Calculated properties

W$_{2}$CaO$_{6}$ [C2/m, monoclinic], 300 K
functional: r2SCAN+U
wavenumber below which modes carry 50% of the heat in a polycrystal with 100 nm grains: 79 cm^-1
wavenumber below which modes carry 90% of the heat in a polycrystal with 100 nm grains: 265 cm^-1

InBeLa$_{3}$S$_{7}$ [P6$_{3}$, hexagonal], 300 K
functional: r²SCAN
wavenumber below which modes carry 50% of the heat in a polycrystal with 100 nm grains: 41 cm^-1
wavenumber below which modes carry 90% of the heat in a polycrystal with 100 nm grains: 138 cm^-1

Ti$_{2}$Mn$_{2}$CoS$_{8}$ [C2/m, monoclinic], 600 K
functional: r²SCAN
wavenumber below which modes carry 50% of the heat in a polycrystal with 100 nm grains: 67 cm^-1
wavenumber below which modes carry 90% of the heat in a polycrystal with 100 nm grains: 165 cm^-1

SnSi$_{2}$As$_{4}$ [P-42m, tetragonal], 300 K
functional: r²SCAN
wavenumber below which modes carry 50% of the heat in a polycrystal with 100 nm grains: 64 cm^-1
wavenumber below which modes carry 90% of the heat in a polycrystal with 100 nm grains: 157 cm^-1

Y6PtO12 [R-3], at 600 K
functional: r²SCAN
wavenumber below which modes carry 50% of the heat in a polycrystal with 100 nm grains: 68 cm^-1
wavenumber below which modes carry 90% of the heat in a polycrystal with 100 nm grains: 300 cm^-1

OsPS [P21/c], at 300 K
functional: r²SCAN
wavenumber below which modes carry 50% of the heat in a polycrystal with 100 nm grains: 118 cm^-1
wavenumber below which modes carry 90% of the heat in a polycrystal with 100 nm grains: 205 cm^-1

NdBO3 [P-1], at 300 K
functional: r²SCAN
wavenumber below which modes carry 50% of the heat in a polycrystal with 100 nm grains: 66 cm^-1
wavenumber below which modes carry 90% of the heat in a polycrystal with 100 nm grains: 189 cm^-1

MnRh2S4 [Fd-3m], at 600 K
functional: r²SCAN
wavenumber below which modes carry 50% of the heat in a polycrystal with 100 nm grains: 78 cm^-1
wavenumber below which modes carry 90% of the heat in a polycrystal with 100 nm grains: 153 cm^-1

K3Ca2UO6 [C2/m], at 300 K
functional: r2SCAN+U
wavenumber below which modes carry 50% of the heat in a polycrystal with 100 nm grains: 75 cm^-1
wavenumber below which modes carry 90% of the heat in a polycrystal with 100 nm grains: 375 cm^-1

ZnP$_{2}$ [Pna2$_{1}$, orthorhombic], 600 K
functional: r²SCAN
wavenumber below which modes carry 50% of the heat in a polycrystal with 100 nm grains: 68 cm^-1
wavenumber below which modes carry 90% of the heat in a polycrystal with 100 nm grains: 143 cm^-1

In$_{2}$Pt$_{2}$O$_{7}$ [Fd-3m, cubic], 300 K
functional: r²SCAN
wavenumber below which modes carry 50% of the heat in a polycrystal with 100 nm grains: 92 cm^-1
wavenumber below which modes carry 90% of the heat in a polycrystal with 100 nm grains: 202 cm^-1

Ag2MgSiSe3S [Cm], at 300 K
functional: r²SCAN
wavenumber below which modes carry 50% of the heat in a polycrystal with 100 nm grains: 48 cm^-1
wavenumber below which modes carry 90% of the heat in a polycrystal with 100 nm grains: 154 cm^-1

Ba4MnGa2S6F4 [Cmce], at 300 K
functional: r²SCAN
wavenumber below which modes carry 50% of the heat in a polycrystal with 100 nm grains: 42 cm^-1
wavenumber below which modes carry 90% of the heat in a polycrystal with 100 nm grains: 134 cm^-1

SnAgTeO$_{6}$ [C2/c, monoclinic], 600 K
functional: r²SCAN
wavenumber below which modes carry 50% of the heat in a polycrystal with 100 nm grains: 68 cm^-1
wavenumber below which modes carry 90% of the heat in a polycrystal with 100 nm grains: 201 cm^-1

ScOCl [Pmmn, orthorhombic], 300 K
functional: r2SCAN+rVV10
wavenumber below which modes carry 50% of the heat in a polycrystal with 100 nm grains: 143 cm^-1
wavenumber below which modes carry 90% of the heat in a polycrystal with 100 nm grains: 418 cm^-1

stannite CoCu$_{2}$SiS$_{4}$, 300 K
functional: r²SCAN
wavenumber below which modes carry 50% of the heat in a polycrystal with 100 nm grains: 60 cm^-1
wavenumber below which modes carry 90% of the heat in a polycrystal with 100 nm grains: 126 cm^-1

BeS [P63mc], at 300 K
functional: r²SCAN
wavenumber below which modes carry 50% of the heat in a polycrystal with 100 nm grains: 201 cm^-1
wavenumber below which modes carry 90% of the heat in a polycrystal with 100 nm grains: 287 cm^-1

VMg$_{5}$O$_{6}$ [C2/m, monoclinic], 600 K
functional: r2SCAN+U
wavenumber below which modes carry 50% of the heat in a polycrystal with 100 nm grains: 188 cm^-1
wavenumber below which modes carry 90% of the heat in a polycrystal with 100 nm grains: 355 cm^-1

NaP$_{2}$ [C2/m, monoclinic], 300 K
functional: r²SCAN
wavenumber below which modes carry 50% of the heat in a polycrystal with 100 nm grains: 100 cm^-1
wavenumber below which modes carry 90% of the heat in a polycrystal with 100 nm grains: 459 cm^-1

TaIn$_{2}$BiO$_{8}$ [Cmmm, orthorhombic], 600 K
functional: r²SCAN
wavenumber below which modes carry 50% of the heat in a polycrystal with 100 nm grains: 89 cm^-1
wavenumber below which modes carry 90% of the heat in a polycrystal with 100 nm grains: 236 cm^-1

Cu(IO$_{3}$)$_{2}$·2H$_{2}$O [P2$_{1}$/c, monoclinic], 300 K
functional: r2SCAN+rVV10
wavenumber below which modes carry 50% of the heat in a polycrystal with 100 nm grains: 54 cm^-1
wavenumber below which modes carry 90% of the heat in a polycrystal with 100 nm grains: 159 cm^-1

SnKAs [P6$_{3}$mc, hexagonal], 600 K
functional: r2SCAN+rVV10
wavenumber below which modes carry 50% of the heat in a polycrystal with 100 nm grains: 49 cm^-1
wavenumber below which modes carry 90% of the heat in a polycrystal with 100 nm grains: 87 cm^-1

GeSeS [Pmm2, orthorhombic], 600 K
functional: r2SCAN+rVV10
wavenumber below which modes carry 50% of the heat in a polycrystal with 100 nm grains: 71 cm^-1
wavenumber below which modes carry 90% of the heat in a polycrystal with 100 nm grains: 140 cm^-1

Sc$_{2}$CaO$_{4}$ [Pnma, orthorhombic], 600 K
functional: r²SCAN
wavenumber below which modes carry 50% of the heat in a polycrystal with 100 nm grains: 119 cm^-1
wavenumber below which modes carry 90% of the heat in a polycrystal with 100 nm grains: 320 cm^-1

CuErBaS$_{3}$ [Cmcm, orthorhombic], 300 K
functional: r²SCAN
wavenumber below which modes carry 50% of the heat in a polycrystal with 100 nm grains: 68 cm^-1
wavenumber below which modes carry 90% of the heat in a polycrystal with 100 nm grains: 120 cm^-1

GdVP$_{2}$O$_{8}$ [C2, monoclinic], 600 K
functional: r2SCAN+U
wavenumber below which modes carry 50% of the heat in a polycrystal with 100 nm grains: 81 cm^-1
wavenumber below which modes carry 90% of the heat in a polycrystal with 100 nm grains: 483 cm^-1

Sc$_{2}$Ba$_{2}$O$_{5}$ [P4/mmm, tetragonal], 300 K
functional: r²SCAN
wavenumber below which modes carry 50% of the heat in a polycrystal with 100 nm grains: 154 cm^-1
wavenumber below which modes carry 90% of the heat in a polycrystal with 100 nm grains: 395 cm^-1

Hf$_{3}$O$_{3}$N$_{2}$ [Cm, monoclinic], 600 K
functional: r²SCAN
wavenumber below which modes carry 50% of the heat in a polycrystal with 100 nm grains: 75 cm^-1
wavenumber below which modes carry 90% of the heat in a polycrystal with 100 nm grains: 204 cm^-1

PuNpNa$_{2}$N$_{4}$ [P2/m, monoclinic], 300 K
functional: r²SCAN
wavenumber below which modes carry 50% of the heat in a polycrystal with 100 nm grains: 82 cm^-1
wavenumber below which modes carry 90% of the heat in a polycrystal with 100 nm grains: 222 cm^-1

NdNaO$_{2}$ [I4$_{1}$/amd, tetragonal], 600 K
functional: r²SCAN
wavenumber below which modes carry 50% of the heat in a polycrystal with 100 nm grains: 79 cm^-1
wavenumber below which modes carry 90% of the heat in a polycrystal with 100 nm grains: 312 cm^-1

Au$_{2}$BaSiS$_{4}$ [I222, orthorhombic], 600 K
functional: r2SCAN+rVV10
wavenumber below which modes carry 50% of the heat in a polycrystal with 100 nm grains: 34 cm^-1
wavenumber below which modes carry 90% of the heat in a polycrystal with 100 nm grains: 78 cm^-1

GaSb3(PO4)6 [R3], at 300 K
functional: r²SCAN
wavenumber below which modes carry 50% of the heat in a polycrystal with 100 nm grains: 62 cm^-1
wavenumber below which modes carry 90% of the heat in a polycrystal with 100 nm grains: 210 cm^-1